Simulation summary

beta-silicon nitride by r2SCAN meta-GGA -> Frohlich parameter (hole) 1.4, Fröhlich α for electrons 1.0
SrCaZnAs2 (Cmc2_1) by r2SCAN meta-GGA -> Frohlich parameter (hole) 0.76, Fröhlich α for electrons 0.71